formula & space group & case & method & remark & result \\
\hline
monoclinic V$_{5}$Se$_{8}$ & C2/m & - & r2SCAN & - & plasma frequency 0.21 eV; root-mean-square Fermi velocity 1.09 ×10⁵ m/s; minimum plasma frequency 0.16 eV; maximum plasma frequency 0.26 eV; current spin polarization 100 % \\
YSc2MgAu4 & R-3m & - & r2SCAN & - & modulus of elasticity in shear 36.7 GPa; modulus of elasticity 97.6 GPa; lateral contraction ratio ν 0.33; theoretical density 10.3 g/cm³; K 93.5 GPa; elastic anisotropy index Aᵁ 0.48 \\
tetragonal Mg$_{2}$IrAg & P4/mmm & - & r2SCAN & - & ε$_{2}$^inter(0.5 eV) 31; ε$_{2}$^inter(0.75 eV) 20; ε$_{2}$^inter(1 eV) 17; ε$_{2}$^inter(1.25 eV) 19; ε$_{2}$^inter(1.5 eV) 19; ε$_{2}$^inter(2 eV) 12 \\
tetragonal TiMoRu$_{3}$Co$_{3}$ & P4mm & - & mBEEF & - & mean atomic volume 12.5 A^3/atom \\
triclinic Sc$_{2}$MoO$_{5}$ & P1 & - & r2SCAN & - & E$_{form}$ -3.11 eV atom⁻¹ \\
VWCr2 & F-43m & - & r2SCAN & - & unsigned on-site spin magnetic moment (V, w/ SOC) 0.92 Bohr magnetons; unsigned on-site spin magnetic moment (W, w/ SOC) 0.41 Bohr magnetons \\
trigonal KCeCr$_{2}$O$_{8}$ & P$\bar{3}$m1 & - & r2SCAN+U & - & magnetic moment on the cerium atom 0.94 Bohr magnetons \\
macedonite (lead titanium oxide) & - & - & HSE06 & - & calculated largest energy gap near the Fermi level 3.057 eV; calculated E$_{LUMO}$ − E$_{HOMO}$ 3.057 eV \\
tetragonal AgScCr$_{2}$O$_{8}$ & I$\bar{4}$m2 & at 300 K & r2SCAN & - & cubic anharmonic force as a percentage of the harmonic force at classical thermal displacements 15; % of heat-carrying phonon scattering from 4ph processes 21; percentage of κ$_{lat}$ carried by phonon coherences 34 \\
Au(SeH)Se & C2/m & - & r2SCAN+rVV10 & - & average Bader volume per Au atom 23.4 Å³; average Bader volume per H atom 5.6 Å³; average Bader volume per Se atom 26.1 Å³ \\
monoclinic W$_{2}$AlInO$_{8}$ & Cm & - & PBEsol & - & mean atomic volume 10.9 A^3/atom \\
PdAs2O6 & Pmna & - & r2SCAN & - & electron DOS mass m$_{de}$ 3.8 m0; effective DOS N$_{c}$ (T = 300 K) 1.9e+20 cm^-3; CB1–CB2 separation 0.22 eV; effective mass of a hole (m*$_{h}$) 5.5 m0; density of states effective mass of holes 12 m0; valence-band effective DOS at room temperature 1.1e+21 cm^-3 \\
orthorhombic SrAgSn$_{2}$ & Cmcm & - & r2SCAN & - & ρλ along the worst axis 74.4 ×10⁻¹⁶ Ω m² \\
triclinic RbNa$_{2}$AgF$_{8}$ & P$\bar{1}$ & - & r2SCAN & - & NN Ag–F separation 1.92 angstrom; shortest F–F distance 1.94 angstrom; NN Na–F separation 2.27 angstrom; NN Rb–F separation 2.81 angstrom \\
Ti7VN8 & Fm-3m & at 600 K & r2SCAN & - & heat-carrier mean free path (median) 130 nm; median speed of heat-carrying phonons 5.4 km/s; median lifetime of the phonons responsible for heat conduction 16 ps \\
Co2FeSi & Fm-3m & (211) surface & r2SCAN & - & electron work function 4.31 eV \\
orthorhombic Ca$_{2}$BiO$_{2}$(AsO$_{4}$) & Cmc2$_{1}$ & - & r2SCAN & - & vibrational contribution to the free energy at 50 K 62 meV atom⁻¹; vibrational contribution to the free energy at 100 K 60 meV atom⁻¹; vibrational contribution to the free energy at 200 K 49 meV atom⁻¹; vibrational contribution to the free energy at 298 K 30 meV atom⁻¹; vibrational contribution to the free energy at 600 K -66 meV atom⁻¹; vibrational contribution to the free energy at 1000 K -248 meV atom⁻¹ \\
single-layer SnO in contact with Cr(110) & - & - & r2SCAN+rVV10 & - & unrelaxed W$_{sep}$ 1.82 J m-2; vertical distance between the monolayer and the surface 2.45 angstrom; WF of the contact 5.02 eV; change in vacuum level upon adsorption of the 2D material -1.14 eV \\
Mg2CoTa2O8 & C2/c & - & r2SCAN+U & - & total magnetic moment per atom 0.23 μB/atom \\
tetragonal Ga$_{2}$AlBN$_{4}$ & P$\bar{4}$2m & +2.25% shear strain between [100] and [001] & SCAN+rVV10 & - & strain energy per atom 3.189 meV atom⁻¹; shear component of the stress tensor 4.461 GPa \\
trigonal Ca$_{2}$PbBr$_{6}$ & P$\bar{3}$1m & (10$\bar{1}$1) facet, 9.0 Å film & PBEsol & - & CBM depth below vacuum 3.31 eV \\
cubic Hf$_{3}$Sb & Pm$\bar{3}$m & - & PBEsol & - & bulk modulus B 122 GPa \\
tetragonal CuBe$_{2}$GaTe$_{4}$ & I$\bar{4}$2m & electron transport & HSE06+SOC & - & Seebeck coefficient at 600 K and a carrier concentration of 1e+18 cm⁻³ -449 μV K⁻¹; Seebeck coefficient at 600 K and a carrier concentration of 1e+19 cm⁻³ -256 μV K⁻¹; Seebeck coefficient at 600 K and a carrier concentration of 1e+20 cm⁻³ -102 μV K⁻¹ \\
FrRbH2 & P4/mmm & - & r2SCAN+rVV10 & - & distance to the convex hull 25 meV atom⁻¹; theoretical density 4.27 g/cm³; formation energy per atom including spin-orbit coupling -0.232 eV atom⁻¹ \\
orthorhombic Ag$_{2}$GeSe$_{2}$S & Cmc2$_{1}$ & - & r2SCAN+SOC & The undoped crystal's own electrons and holes change the coefficient by 10 μV/K or more up to 10¹⁸ per cm³ at 600 K and up to 10¹⁹ at 900 K, and the second set's often at heavier doping and lower temperature too. Those values, of which some even have their sign reversed, hang on the gap, and on giving electrons and holes the same relaxation time. r2SCAN usually makes a gap too narrow. HSE06 gives these bands a gap of 1.05 eV & Seebeck coefficient S$_{a}$ of the undoped material at room temperature -343 μV K⁻¹; Seebeck coefficient S$_{a}$ of the undoped material at 600 K -164 μV K⁻¹; Seebeck coefficient S$_{a}$ of the undoped material at 900 K -106 μV K⁻¹; intrinsic S$_{bb}$(300 K) -730 μV K⁻¹; intrinsic S$_{bb}$(600 K) -359 μV K⁻¹; intrinsic S$_{bb}$(900 K) -235 μV K⁻¹ \\
MgNiP₂Ru & No. 119 & - & r2SCAN & - & Ni 3d PDOS at E$_{F}$ (states/eV/Ni atom) 0.65; Ru 4d PDOS at E$_{F}$ (states/eV/Ru atom) 0.76; P 3p PDOS at E$_{F}$ (states/eV/P atom) 0.23 \\
tetragonal W$_{2}$RhIr$_{9}$ & P4/mmm & - & r2SCAN & - & volume-specific absorption cross-section σ$_{abs}$/V of a small sphere in H₂O (400–700 nm) 7.6 μm²/μm³; volume-specific absorption cross-section σ$_{abs}$/V of a small sphere in H₂O (700–1350 nm) 2.5 μm²/μm³ \\
rhombohedral PuZn$_{3}$As$_{3}$ & R$\bar{3}$ & - & r2SCAN & - & unsigned quadrupole coupling constant (QCC) of As 34.8 MHz; highest nuclear quadrupole resonance frequency of arsenic 18.7 MHz \\
In4Ni4Bi3Sb & P-43m & - & PBEsol & - & average DOS within approximately ±0.4 eV of the Fermi level 0.455 states/eV per atom; VRH shear modulus G 27.37 GPa; polycrystalline Young's modulus (Hill) 74.23 GPa; maximum phonon frequency at Γ (simulation cell) 170.4 cm⁻¹; enthalpy of mixing ΔH$_{mix}$ from the F$\bar{4}$3m end members InNiSb and InNiBi -0.506 meV atom⁻¹; Poisson's ratio (Hill) 0.356 \\
triclinic Cu$_{7}$Mn$_{11}$O$_{24}$ & P1 & - & r2SCAN+U & - & number of electrons in occupied 3d states per Cu atom 9.6; normalized first moment of the occupied Cu 3d projected density of states about E$_{F}$ -2.23 eV; number of electrons in occupied 3d states per Mn atom 4.9; normalized first moment of the occupied Mn 3d projected density of states about E$_{F}$ -4.92 eV; number of electrons in occupied 2p states per O atom 5.0; normalized first moment of the occupied O 2p projected density of states about E$_{F}$ -4.81 eV \\
Fe$_{0.75}$Co$_{0.25}$B & Pnma & random solid solution & r2SCAN & - & mean Co–B NN distance 2.13 angstrom; mean Fe–B NN distance 2.15 angstrom \\
monoclinic Li$_{3}$PaV$_{2}$S$_{6}$ & C2/m & - & r2SCAN & - & magnetic transition temperature (MFA) 285 K; T$_{CW}$ -267 K \\